compound	symmetry	functional	result
(01-12)-oriented Al1 Bi1 Se2 surface	#166	r2SCAN	work function 4.70 eV
Ge2 Ir1 Ni5	#55	r2SCAN	nearest neighbours (Ni–Ge) 2.48 Å; nearest neighbours (Ni–Ni) 2.49 Å; nearest neighbours (Ir–Ge) 2.55 Å